zircon (ZrSiO4) / GGA-PBEsol / computed smallest valence-to-conduction band gap at the same k-point 4.954 eV
Na2Cu(SO4)2·6H2O (space group P2_1/c, no. 14) / r²SCAN / energy above the convex hull 5 meV/atom / atomisation energy per atom 3.87 eV per atom / D_calc 2.28 g/cm^3
monolayer ZrSe2 on V(100) / r²SCAN+rVV10 (remark: the sheet didn't stay whole) / ideal work of separation (unrelaxed) 2.38 J/m² / interface distance d 1.88 Å / contact work function 3.90 eV / vacuum level shift on adding the 2D layer 1.17 eV
CoSbP (space group P21/c) / r²SCAN with spin–orbit coupling (remark: The undoped crystal's own electrons and holes change the coefficient by 10 μV/K or more up to 10¹⁸ per cm³ at 300 K, up to 10¹⁹ at 600 K and up to 10²⁰ at 900 K, and the second set's often at heavier doping and lower temperature too. Those values hang on the gap, and on giving electrons and holes the same relaxation time. r2SCAN usually makes a gap too narrow. HSE06 gives these bands a gap of 0.28 eV) / smallest principal value of intrinsic σ/τ at 300 K 0.026 ×10¹⁸ per Ω m s / smallest principal value of intrinsic σ/τ at 600 K 0.66 ×10¹⁸ per Ω m s / smallest principal value of intrinsic σ/τ at 900 K 3.0 ×10¹⁸ per Ω m s